Calculated properties

With PBEsol, we obtain for Sr2P2O7 in C2/m, monoclinic (+2.25% shear strain between [001] and [010]) a minimum optical phonon frequency ω_min at the Γ point (imaginary modes negative) of 50.58 cm⁻¹, a mean clamped-ion dielectric constant of 2.734 and a directionally averaged long-wavelength refractive index of 1.654.
With r²SCAN+U+rVV10, we obtain for Cs2NaWCl6 in Fm-3m, cubic an energy offset ΔE to the next same-spin valence band of 0.13 eV.
Calculations on In7Bi5 in Cm, monoclinic with r²SCAN+rVV10 yield a (ρλ)_max (worst transport axis) of 26.1 ×10⁻¹⁶ Ω m².
Calculations on K2PdSe2 in Immm, orthorhombic with r²SCAN+rVV10 shifted to the HSE06 gap yield a calculated absorption onset relative to the band gap of 0.78 eV, a direct absorption onset at α = 10 μm⁻¹ of 2.65 eV, an α_direct at λ = 589 nm of 0.00 per μm and a limiting efficiency of a 0.5-micrometre-thick solar cell based on the direct absorption spectrum of 8.2 %.
With r²SCAN, we obtain for BaSrMgSi2O7 in P2_1, monoclinic (at 300 K) a phonon frequency at 50% of cumulative κ_lat (grain size 100 nm) of 60 cm⁻¹ and a phonon frequency at 90% of cumulative κ_lat (grain size 100 nm) of 383 cm⁻¹.
Calculations on Fe6Ni7Al14 in R-3, rhombohedral with r²SCAN yield a compression modulus of 132 GPa.
Calculations on substitutional vanadium on the Cu site in CuCdAlTe3 in Cm, monoclinic with r²SCAN+rVV10 with HSE06 band edges yield a N_unpaired (q = +1) of 3 and a N_unpaired (q = 0) of 4.
With PBEsol with its own U and V, we obtain for orthoferrite SmFeO3 (on the r2SCAN+U structure) (remark: 4f levels left out) a calculated band-gap energy of 3.1 eV. Experimentally, it has an optical gap of 2.06 eV.
With r²SCAN, we obtain for Mg4Ni5Sb4 in R3m, rhombohedral an unscreened intraband plasma energy of 4.40 eV, a minimum unscreened plasma energy over polarizations of 3.40 eV, a ħω of the lowest plasmon of 15.93 eV, an absorptance averaged over the solar spectrum in the opaque limit of 48 %, a light transmittance τ_v of a 10 nm layer of 50 % and a spectral width of the hyperbolic regime of 0.00 eV.
Calculations on Fm-3m TaC(100) on F-43m ZnS(110) with r²SCAN+rVV10 (remark: this method failed a lab check: work of separation) yield a W_sep of 0.719 J/m^2.
Calculations on a MnIr(110)/c-BN(110) Schottky contact with r²SCAN+rVV10 with HSE06 band edges (remark: this method failed a lab check: a barrier's change between two metals on one substrate) yield an n-SBH of 3.28 eV and a p-SBH of 2.51 eV.
Calculations on EuCuSF in P4/nmm, tetragonal with r²SCAN yield a rigidity modulus of 37.4 GPa, an elastic modulus of 96.5 GPa, a Poisson's ratio σ of 0.29, a mass per unit volume of 6.78 g/cm³, a K of 76.8 GPa and an elastic anisotropy index Aᵁ of 0.30.
Calculations on double perovskite Sr2MgOsO6 with r²SCAN, harmonic yield a highest r2SCAN phonon frequency of 818 cm⁻¹, a lowest cell-doubling phonon frequency (r2SCAN, negative if imaginary) of 38 cm⁻¹, an upper bound over lower bound of the lowest forbidden phonon frequency range (DFT-r2SCAN, 1 if there is none) of 1.03 and a C_V per unit volume at 298 K (r²SCAN, harmonic) of 2.7 MJ/(m³·K).
With vdW-DF2, we obtain for Sn5Zn2Se3Te4 in Imm2, orthorhombic an electronic DOS in a window of about ±0.4 eV centered on the Fermi energy of 0.225 states/eV per atom.
Calculations on Ag2Au3Zn6 in Cmmm, orthorhombic with r²SCAN yield a CIE L* of 89, a CIELAB a* (+ red, − green) of 1, a color parameter b* of 4 and a C* (CIELAB color) of 4.
Calculations on C32H34N4O2 in P-1, triclinic with r²SCAN+rVV10 yield a cell volume per atom of 9 Å3/atom.
Calculations on La3TaO7(100) on top of Cu2ZnSnS4(001) with r²SCAN+rVV10 yield a W_sep of 1.79 J/m^2, a minimum interfacial distance of 1.98 Å and an interfacial dipole shift of -2.96 eV.
With PBEsol, we obtain for ordered Ge2.5Sn0.5N4 in R-3m, rhombohedral (remark: doubtful) a κ_L along the c axis at 300 K of 32.88 W m-1 K-1.
With r²SCAN, we obtain for Y4Ir2InGe4 in C2/m a plasma frequency of 2.36 eV, a square root of the mean-square Fermi velocity of 2.86 ×10⁵ m/s, a product of electrical resistivity ρ and carrier mean free path λ of 28.1 ×10⁻¹⁶ Ω m², a min. plasma freq. of 2.08 eV, a largest principal value of ω_p of 2.69 eV and a figure of merit ρλ along the optimal transport axis of 22.2 ×10⁻¹⁶ Ω m².
With r²SCAN, we obtain for Sc2GeSb in Cmcm, orthorhombic a R at λ = 450 nm of 45 %, a R at λ = 550 nm of 46 %, a R at λ = 633 nm of 45 % and a R at λ = 650 nm of 45 %.
With rev-vdW-DF2, we obtain for Pt3S5Se in R3 a cell volume per atom of 19 Å3/atom.
With r²SCAN, we obtain for α-ThSi2 a plasma frequency of 5.83 eV, a square root of the mean-square Fermi velocity of 6.40 ×10⁵ m/s, a product of electrical resistivity ρ and carrier mean free path λ of 9.96 ×10⁻¹⁶ Ω m², a min. plasma freq. of 5.48 eV, a largest principal value of ω_p of 6.47 eV and a figure of merit ρλ along the optimal transport axis of 8.16 ×10⁻¹⁶ Ω m².
Calculations on RbCdSnBr6 in P-31c, trigonal with r²SCAN+rVV10 yield a ΔE_hull of 100 meV atom⁻¹, a cohesive energy E_c of 2.70 eV/atom, a mass per unit volume of 4.06 g/cm³ and a SOC-corrected formation energy of -1.082 eV/atom.
With PBEsol, we obtain for a neutral S vacancy (site 2 of 2) in CsScS2 in R3m (28-atom cell, from the pure elements) an energy of formation of 4.1 eV.